DFT results

Q: What does optB88-vdW+U give for Zn2F3I (space group Cm)?
A: The cell volume (Z = 2) is 255.4 Å³ and the volume per atom is 21.29 Å³.

Q: What does optB86b-vdW give for Pb4TeSe3 (space group Pm-3m)?
A: The cell volume is 244.4 Å³, the number of formula units Z is 1 and the volume per atom is 30.54 Å³.